Crystal  Space group  Functional  Shortest distance from Ti to its first shell of neighbours [Å]  Longest distance from Ti to its first shell of neighbours [Å]
TiSn3S4Se4  Pm, no. 6  r²SCAN+rVV10  2.427  2.661